BaAu2S2 (space group I4/mmm) by PET-OMat-S (machine-learned potential) -> lowest optical phonon at the zone centre (negative if imaginary) -121.5 cm⁻¹
RbMgBi (space group P4/nmm) by hybrid DFT (HSE06) -> computed least direct gap 1.01 eV
GeMe3(OMe), 200 °C by B3LYP-D3(BJ) -> saddle energy on oxide 0.61 eV, reaction energy on oxide -0.33 eV
MoWN2 (space group P-6m2) by DFT (r2SCAN) -> resistivity times mean free path, ρλ (in the basal plane) 6.105 10⁻¹⁶ Ω m², resistivity times mean free path, ρλ (along c) 4.893 10⁻¹⁶ Ω m²
MgB2C2 (space group Cmce) by hybrid DFT (HSE06) -> volume 9.5 Å³ per atom
LiO4I (space group I41/a), 2D slab, 1 layer by PBEsol+D3 -> cleavage energy 0.77 J/m²
PtRhCu2 (space group I-4m2) by DFT-PBEsol -> energy of formation 0.01 eV per atom
SnMoO5 (space group P21/m), 2D slab, 2 layers by rev-vdW-DF2 -> cleavage energy 0.40 J/m²
YAlN2 (space group P3m1) by DFT (LDA) -> energy of formation -1.59 eV per atom
ZrSSe (space group P-3m1), sheet, 3 layers by PBE+D3(BJ) -> cleavage energy 0.44 J/m²
YbBe2N2 (space group Fddd) by DFT-PBE -> net moment 0.00 μB per atom
CaMgSn (space group Pnma) by r2SCAN, for the best-conducting or the mean polarisation -> photon energy at which transitions between bands give an ε2 of 1 for the best-conducting or the mean polarisation 0.87 eV